Simulation summary

- MnVF5 in Immm: r2SCAN+U energy above the convex hull 38 meV atom⁻¹, mass density 3.48 g cm⁻³
- Ge8Se7S in P-1: r2SCAN+D4 mean atomic volume 23.6 A^3/atom
- SrBiO3 in P21/c: r²SCAN temperature derivative of the energy gap at 300 K -0.37 meV/K, zero-point renormalization of the band gap -260 meV, band gap renormalization at 300 K -304 meV, ΔE_g (0 K → 300 K) -44 meV, average ion-clamped dielectric constant 7.00
- CuNiF5 in P-1: r2SCAN+U Pugh ratio (K/G) 1.67, longitudinal sound velocity v_L 4.58 km/s, shear wave velocity 2.64 km/s, Debye-averaged speed of sound 2.93 km/s, Debye temperature T_D 379 K, κ_L,min 1.0 W/(m K)